Calculated properties

HISS run on Zn4Cu4As3P [I4mm] finished: computed band gap = 0.00 eV
r²SCAN run on YAuSi [P63/mmc] finished: computed band gap = 0.00 eV
HSEsol+SOC run on La3In2 [Immm], biaxially strained by -3.6% in the (010) plane, cell otherwise fixed finished: computed band gap = 0.00 eV
GGA-PBEsol run on VCr2 [Fd-3m], keeping the NbCr2 lattice finished: computed band gap = 0.00 eV
HSE run on Mg5TeSe4 [P3m1] finished: computed band gap = 2.41 eV
HSE run on SnPb3C2Ge2 [Pmm2] finished: computed band gap = 0.00 eV
HSE12 run on Mn2Co3Pt2Ni [I-4m2] finished: computed band gap = 0.00 eV
HISS run on Ag2Sn, thin (100)-oriented layer, approximately 7 Å thick, with Zr on the outermost Sn sites finished: computed band gap = 0.00 eV
GGA-PBEsol run on VPd [P4/mmm] finished: computed band gap = 0.00 eV
HSE run on CuGaSi2N4 [Pc] finished: computed band gap = 3.29 eV
HSE run on Cu0.1Ag0.9InTe2 [I-42d], disordered solid solution finished: computed band gap = 0.99 eV
HSE run on PbZn4Se2Te3 [R3m] finished: computed band gap = 1.12 eV
LDA run on MgZrIrCo [F-43m], (110) in-plane biaxial strain of +1.5% finished: computed band gap = 0.00 eV
HSE run on perovskite GdTiO3 finished: computed band gap = 2.08 eV
r²SCAN run on Si2Te [Cmcm] finished: computed band gap = 0.00 eV
r²SCAN run on In2S2Se [I41md] finished: computed band gap = 2.15 eV
HSE run on TiPt6Ge6 [P6/mmm] finished: computed band gap = 0.00 eV
HSE run on Cs2BiGaBr6 [I4/m] finished: computed band gap = 1.04 eV
HSE run on C6H10Cl4CuN8 [P21/c] finished: computed band gap = 3.17 eV
HSE run on TaNi2 [Cmcm], keeping the TaPt2 lattice finished: computed band gap = 0.00 eV
r²SCAN run on CaPt2Ga [R-3m] finished: computed band gap = 0.00 eV
HSE run on Rb2Pb(SeO4)2 [R-3m] finished: computed band gap = 5.27 eV
HSE run on BaNd2Mn2O7 [I4/mmm] (remark: 4f levels left out) finished: computed band gap = 0.00 eV
GW (G0W0@r2SCAN) run on rhombohedral lanthanum nickel manganese oxide [R-3] finished: computed band gap = 2.72 eV; vs measured: La2NiMnO6 (phase not stated): band gap 1.08 eV (direct)